Computed values

| compound | symmetry | system | theory | remark | result |
|---|---|---|---|---|---|
| Ca-Ni compound CaNi | R-3m | - | r2SCAN+rVV10 | - | B_0 35 GPa |
| La-Au-In compound LaAuIn | Pnma | (110)-oriented surface, 8.1 Å thick layer | r2SCAN+SOC | doubtful: it includes the strain energy of another functional's geometry | surface energy γ 1.09 J/m² |
| amorphous Fe73P18Hf9 | - | - | r²SCAN | a learned potential made the glass; this method failed its lab check | κ_L(300 K) 0.67 W/mK |
| Nb3Cs2O5Cl7 | C2/c | - | r2SCAN+rVV10 | - | Cl 3p orbital occupancy per atom 5.5; band center ε_3p − E_VBM of occupied Cl states -1.14 eV |
| TaMo4S10 (tantalum molybdenum sulfide) | Cm | - | r2SCAN+SOC | - | N(E) within ~0.4 eV of E_F 0.208 states/eV per atom |
| Sr2GeO4 | Fddd | N substitutional on O (N(O)) | r2SCAN with HSE06 band edges | - | zero-phonon line for hole capture in charge state -1 2.92 eV; lattice relaxation energy for hole capture by the -1 charge state 1.01 eV; mean phonon energy E_ph for capture of a hole by the -1 charge state 52 meV; Huang–Rhys factor (lower bound) for hole capture in the -1 charge state 19.5; classical activation energy for non-radiative capture of a hole by the defect with charge -1 0.90 eV; emission maximum assuming radiative hole capture by a center of charge -1 1.91 eV |
| F-43m TiNiSn(100) on I41/a BaWO4(001) | - | - | r2SCAN+rVV10 | - | work of separation W_sep 1.33 J/m²; minimum distance across the interface d_min 1.99 Å; interface dipole Δ 0.740 eV |
| CdSc3O (cadmium scandium oxide) | Pm-3m | - | BLYP | - | lowest zone-center optical phonon frequency (negative if imaginary) 128.2 cm^-1 |